{"formula": "Hf2Ni2Au", "sg": "P4/mbm", "xc": "HSE06", "unit cell volume (10 atoms) [Å³]": 159.0}
{"formula": "CsKPH5", "sg": "Cm", "xc": "PET-MAD-S 1.6 (machine-learned potential)", "conventional cell volume [Å³]": 313.6, "number of atoms in the cell": 16}
{"formula": "PbSrHf2O6", "sg": "P4/mmm", "xc": "r2SCAN", "conventional cell volume (Z = 1) [Å³]": 138.6}
{"formula": "NiAs-type VP", "sg": "P63/mmc", "xc": "r2SCAN+rVV10", "cell volume (Z = 2) [Å³]": 55.36}
{"formula": "Mn7SiO12", "sg": "I4_1/acd", "xc": "optB86b-vdW", "cell volume (Z = 8) [Å³]": 1666}
{"formula": "Cu4WO5", "sg": "I4", "xc": "r2SCAN", "cell volume V (20 atoms) [Å³]": 260.0, "volume per atom [Å³]": 13.00}
{"formula": "TiCuZnGa", "sg": "Pmmm", "xc": "PBEsol", "volume of the conventional unit cell (Z = 1) [Å³]": 55.64, "volume per atom [Å³]": 13.91}
{"formula": "CsLuF4", "sg": "C222_1", "xc": "r2SCAN", "unit cell volume (24 atoms) [Å³]": 419.3}
{"formula": "NiAs-type TiAs", "sg": "P63/mmc", "xc": "PET-OMat-S (machine-learned potential)", "volume of the conventional unit cell [Å³]": 71.03, "number of formula units Z": 2}
{"formula": "K2Mn2CoO4", "sg": "C2/c", "xc": "PBE+U", "cell volume [Å³]": 575.6, "number of formula units Z": 4}
{"formula": "Ga2TaNbO8", "sg": "Cm", "xc": "BEEF-vdW", "unit cell volume [Å³]": 310.4, "number of formula units Z": 2}
{"formula": "Sn2SbAsTe5", "sg": "P3m1", "xc": "optB88-vdW", "volume of the unit cell [Å³]": 295.5, "number of formula units Z": 1, "volume per atom [Å³]": 32.84}
{"formula": "ZrHfMo", "sg": "I4mm", "xc": "r2SCAN", "conventional cell volume [Å³]": 120.4, "number of formula units Z": 2}
{"formula": "LaPdPb", "sg": "P-62m", "xc": "PBE", "unit cell volume [Å³]": 229.3, "number of atoms in the cell": 9, "volume per atom [Å³]": 25.48}
{"formula": "Y2CoAu", "sg": "P4/mmm", "xc": "r2SCAN", "unit cell volume (4 atoms) [Å³]": 85.36}
{"formula": "W4Te7S", "sg": "Pm", "xc": "HSE06+D3(BJ)", "cell volume V [Å³]": 274.2, "number of formula units Z": 1}
{"formula": "Ba3Sn4P6", "sg": "P2_1/m", "xc": "r2SCAN+rVV10", "volume of the unit cell (Z = 2) [Å³]": 748.8, "volume per atom [Å³]": 28.80}
{"formula": "WMo2Si6", "sg": "C222", "xc": "PET-OMAD-S+D3(BJ) (machine-learned potential)", "unit cell volume [Å³]": 231.0, "number of formula units Z": 2}
{"formula": "KYMn2O6", "sg": "P4/mmm", "xc": "r2SCAN", "conventional cell volume [Å³]": 105.4, "number of formula units Z": 1, "volume per atom [Å³]": 10.54}
{"formula": "ScAl2Si", "sg": "Cmcm", "xc": "PET-MAD-S 1.6 (machine-learned potential)", "cell volume V [Å³]": 272.7, "number of atoms in the cell": 16}
{"formula": "MoSSe", "sg": "Cm", "xc": "LDA", "unit-cell volume (Z = 6) [Å³]": 328.8}
{"formula": "MgCdZn2Se4", "sg": "I-42m", "xc": "HSE06", "cell volume V (16 atoms) [Å³]": 405.2}
{"formula": "FrRbAg2Po2", "sg": "P-3m1", "xc": "r2SCAN+rVV10", "unit-cell volume (6 atoms) [Å³]": 227.8}
{"formula": "NaGdSi2N4", "sg": "Pca2_1", "xc": "HSE06", "unit-cell volume (64 atoms) [Å³]": 755.8}